Calculated properties

Compound	Symmetry	Method	Remark	Result
Rb3Mo2Cl9	P-3m1	r2SCAN+U	-	unit cell volume (14 atoms) 393.1 Å³; volume per atom 28.08 Å³
orthorhombic InNi₂Zr₂	Cmmm, orthorhombic	SevenNet-l3i5 (machine-learned potential)	-	unit-cell volume (Z = 2) 178.8 Å³
2H-AlCuO₂	P6₃/mmc, hexagonal	PBE+D2	-	unit cell volume (Z = 2) 80.82 Å³
tetragonal Al₄Pt₂RhRu	P4mm, tetragonal	PET-OMat-S (machine-learned potential)	-	conventional cell volume 112.7 Å³; number of atoms in the cell 8
rhombohedral HgMgSe₂	R3m, rhombohedral	PET-OMAD-S (machine-learned potential)	-	volume of the conventional unit cell (hexagonal axes) 329.3 Å³; number of formula units Z 3
monoclinic Ga₇InPAs₇	Cm, monoclinic	DFT (PBE)	-	conventional cell volume 770.2 Å³; number of atoms in the cell 32
InGaSTe	P3m1	r2SCAN+D3(BJ)	-	unit-cell volume 113.1 Å³; number of formula units Z 1
hexagonal Y₂SeTe₂	P6̄m2, hexagonal	DFT (r2SCAN)	-	conventional cell volume (Z = 1) 179.1 Å³
4H-ZnS	-	PET-OMAD-S (machine-learned potential)	-	unit-cell volume 153.8 Å³; number of atoms in the cell 8
orthorhombic CoFe₃Mn₂Sc₂C₂	Fmmm, orthorhombic	DFT (r2SCAN)	doubtful	unit cell volume 492.4 Å³; number of formula units Z 4; volume per atom 12.31 Å³
D019 CdMg₃	-	BLYP	-	unit cell volume 181.4 Å³; number of formula units Z 2
In3Sn	I4/mmm	DFT (r2SCAN)	-	unit cell volume 213.2 Å³; number of formula units Z 2; volume per atom 26.65 Å³
Sc2Fe3Ga	P63/mmc	DFT (PBE)	-	conventional cell volume 176.7 Å³; number of atoms in the cell 12
orthorhombic AlIn₂P₃	Imm2, orthorhombic	PET-OMAD-S (machine-learned potential)	-	unit cell volume 283.0 Å³; number of formula units Z 2
tetragonal Hg₃CuTe₄	I4̄2m, tetragonal	DFT (PBE)	-	volume of the unit cell (Z = 2) 534.2 Å³
LiF	-	PBE0	-	cell volume V 64.40 Å³; number of atoms in the cell 8